First-principles data

We ran PBEsol+D3 on rocksalt aluminium arsenide and found that its unit cell volume is 142.6 Å³ and its number of formula units Z is 4. When ZrAlNaO$_{4}$ [I$\bar{4}$] is calculated with HSE06, the unit cell volume (14 atoms) is 231.3 Å³. We ran r²SCAN on In$_{3}$Pt$_{2}$Y$_{2}$ [C2/m] and found that its unit cell volume is 310.1 Å³ and its number of formula units Z is 2. When Al$_{4}$CdAs$_{4}$Se [Cm] is calculated with MACE-MPA-0 (machine-learned potential), the unit cell volume (20 atoms) is 488.3 Å³ and the volume per atom is 24.41 Å³.